First-principles data

Compound	Theory	Result
F-43m CdS(110) on Pn-3m Cu2O(110)	r2SCAN+rVV10	shortest interatomic distance across the interface 2.14 Å
CuAl(001)/PbS(100) junction	r2SCAN+rVV10	shortest interatomic distance across the interface 2.28 Å
Tc(0001)/Ag$_3$PS$_4$(010) junction	r2SCAN+rVV10	shortest interatomic distance across the interface 2.28 Å; interface dipole barrier -0.755 eV
Cmcm TaB(010) on Pmc21 InGaN2(010) [wurtzite (10-10)]	r2SCAN+rVV10	shortest interatomic distance across the interface 2.00 Å; interface dipole barrier -0.13 eV